Calculations on ordered Si0.5Ge0.5 (space group P-4m2, No. 115) (+2% uniaxial strain along [100]) with hybrid DFT (HSE06) yield a calculated lowest direct band-gap energy E_dir of 0.920 eV.
With r2SCAN shifted to the HSE06 gap, we obtain for Ba2MgTe3O12 (space group R-3m) a direct absorption onset at α = 1 μm⁻¹ of 4.34 eV, a calculated absorption onset relative to the band gap of 0.81 eV, a direct absorption onset at α = 10 μm⁻¹ of 5.00 eV, a direct contribution to the absorption coefficient at 589 nm of 0.00 per μm and an ideal solar cell efficiency for a 0.5 μm thick absorber with direct absorption only of 0.0 %.
With DFT (r2SCAN), we obtain for FrRh(SO4)2 (space group P-1, No. 2) an E(VB) − E(VB−1) of 0.30 eV.
With r2SCAN+rVV10, we obtain for Ba2MgZrSe5 (space group Cmc21) a high-frequency edge of the phonon DOS of 360 cm-1, a highest long-wavelength LO phonon frequency ωLO of 360 cm-1, a mean phonon frequency of 135 cm-1, a Debye characteristic temperature from the first moment of the phonon spectrum of 258 K, a maximum phonon gap width Δω_max of 50 cm-1 and a zero-point vibrational energy (ZPVE) of 25.0 meV/atom.
Calculations on Tl2FBr (space group R-3m) with SG4 yield an average volume per atom of 27.2 Å³/atom.
Calculations on Mn3Ni3As2P (space group P-62m, No. 189) with DFT (r2SCAN) yield an average net Bader charge per Mn atom of 0.91 e, an average net Bader charge per Ni atom of -0.01 e, an average net Bader charge per As atom of -0.93 e and an average net Bader charge per P atom of -0.84 e.
With DFT (r2SCAN), we obtain for Sc6HfIn (space group P4/mmm, No. 123) a D(EF) with spin-orbit interaction of 0.92 per eV per atom.
Calculations on Ti4NbRh3 (space group P4/mmm) with DFT (r2SCAN) yield an average net Bader charge per Ti atom of 1.28 e, an average net Bader charge per Nb atom of -0.64 e and an average net Bader charge per Rh atom of -1.49 e.
Calculations on Na3PbF7 (space group Cm, No. 8) with r2SCAN shifted to the HSE06 gap yield a refractive index extrapolated to infinite wavelength of 1.46, an ε∞ of 2.12, a refractive index at 589 nm of 1.47, a long-wavelength Δn of 0.016, a Δn at 589 nm of 0.018 and a V-number of 43.
Calculations on Li2Cd3GeTe4S2 (space group P1, No. 1) with DFT (r2SCAN) yield a formation energy from the elements of -0.69 eV/atom.
Calculations on Sc2SnSe (space group R-3m) with r2SCAN-L (remark: doubtful: it relaxed to a cell whose proportions differ from the given one's by over 8%) yield a formation energy from the elements of -1.14 eV/atom.
With sX-LDA, we obtain for CaIn2Sb (space group P4/mmm, No. 123) (on the lattice of CaIn2Bi) a DOS within ~0.2 eV of EF of 0.416 states/eV per atom.
With DFT (r2SCAN), we obtain for Rh3PdGe4 (space group Pm) a perceptual lightness L* of 77, a CIELAB red-green coordinate a* of -2, a CIELAB b* of 1 and a C* (CIELAB color) of 2.
Calculations on NiVF6 (space group P-1, No. 2) with r2SCAN+U yield an electron effective mass of 35.00 m0.
Calculations on RbThSe2Cl (space group P21/m, No. 11) with r2SCAN+rVV10 yield a number of electrons in occupied 4p states per Rb atom of 6.0, an occupied Rb 4p band centre relative to the VBM of -9.66 eV, a number of electrons in occupied 6d states per Th atom of 2.2, a number of electrons in occupied 5f states per Th atom of 0.6, an occupied Th 5f band centre relative to the VBM of -0.78 eV and a number of electrons in occupied 4p states per Se atom of 4.7.
With DFT (r2SCAN), we obtain for LaCoNi (space group P-6m2, No. 187) a calculated energy gap of 0.00 eV.
Calculations on Ta8Co (space group I4/mmm, No. 139) (-2% biaxial strain in the (001) plane) with DFT (PBEsol) yield an average volume per atom of 16.5 Å³/atom.
Calculations on Mg2ZrSnO6 (space group R3, No. 146) with DFT (r2SCAN) yield a density of 5.15 g cm⁻³, a signed distance to the hull of all other phases (positive above) of 64 meV/atom and an E_coh per atom of 5.76 eV/atom.
With r2SCAN+rVV10 with HSE06 band edges, we obtain for the CoAl2O4(100) [Fd-3m]/SrBi2Ta2O9(100) [Cmc21] heterojunction a VBO (CoAl2O4 relative to SrBi2Ta2O9) of 1.59 eV and a CBO (CoAl2O4 relative to SrBi2Ta2O9) of 2.94 eV.
With hybrid DFT (HSE06), we obtain for RbPuI4 (space group C2/m, No. 12) a calculated min. direct gap of 2.80 eV.
With DFT (r2SCAN), we obtain for NaMgPO4 (space group Pnma) a hole effective mass along b of 2.6 m0 and a mh* along a of 30 m0.
Calculations on Ba2RhO4 (space group I4/mmm, No. 139) with DFT (r2SCAN) (remark: the magnetic order is undecided) yield a maximum atomic magnetic moment μ_max of 0.59 Bohr magnetons, a magnetic polarization J of 0.12 T, a magnitude of the spin polarization at the Fermi level of 85 % and an energetic preference for ferromagnetism over the lowest-lying alternative ordering of 0.0 meV per magnetic atom.
With DFT (r2SCAN), we obtain for Zr2N (space group P-3m1, No. 164) a formation energy from the elements of -1.34 eV/atom.
With DD-RSH-CAM, we obtain for N_O in Ba3(BO3)As (space group P63/mmc, No. 194) (remark: further charges may be stable) an ε(0/1-) − Ev of 0.85 eV and an Ec − ε(0/1-) of 2.02 eV.